DFT results

calcium magnesium orthosilicate olivine
functional: HSEsol
computed least direct gap: 6.52 eV

calcium phosphide (Ca3P2) (space group C2/m)
functional: hybrid DFT (HSE06)
computed least direct gap: 2.58 eV

K3IrF8 (space group I4/mmm)
functional: hybrid DFT (HSE06)
computed least direct gap: 4.64 eV
computed band gap with spin-orbit coupling: 4.63 eV
computed least direct gap with spin-orbit coupling: 4.63 eV

Tl8SnO6 (space group R-3)
functional: r2SCAN+rVV10
computed least direct gap: 1.39 eV
computed band gap with spin-orbit coupling: 0.95 eV

copper aluminum telluride (CuAlTe2) (space group P-3m1)
functional: hybrid DFT (HSE06)
computed least direct gap: 0.09 eV
experimental value: CuAlTe2 (I-42d): band gap 2.06 eV

BaRu2H6 (space group P41212)
functional: hybrid DFT (HSE06)
computed least direct gap: 1.95 eV

TiTa3S6 (space group P6322)
functional: hybrid DFT (HSE06)
computed least direct gap: 0.48 eV

Cu2CoTiS4 (space group I-42m)
functional: hybrid DFT (HSE06)
computed least direct gap: 1.69 eV

CuInTe2 (space group I-42d)
functional: B3LYP
computed least direct gap: 1.05 eV
experimental value: band gap 0.95 eV (chalcopyrite, 298 K)

AuGaO2 (space group P63/mmc)
functional: DFT (r2SCAN)
computed least direct gap: 2.10 eV
computed band gap with spin-orbit coupling: 0.22 eV

TlScW2O8 (space group P2/c)
functional: hybrid DFT (HSE06)
computed least direct gap: 3.70 eV
computed band gap with spin-orbit coupling: 3.66 eV

Li2NpSbTe4 (space group P2/m)
functional: hybrid DFT (HSE06)
computed least direct gap: 1.18 eV

Si(SO4)2 (space group P21/c)
functional: hybrid DFT (HSE06)
computed least direct gap: 6.74 eV
density: 3.09 g/cm³
energy above competing phases: 54 meV/atom

Te2SeO7 (space group Pmn21)
functional: hybrid DFT (HSE06)
computed least direct gap: 4.62 eV

Sr2LaTaO6 (space group P21/c)
functional: hybrid DFT (HSE06)
computed least direct gap: 5.50 eV
computed band gap with spin-orbit coupling: 5.30 eV
computed least direct gap with spin-orbit coupling: 5.44 eV

neodymium mononitride (NdN) (space group Fm-3m)
functional: DFT (r2SCAN)
remark: 4f levels left out
computed least direct gap: 0.21 eV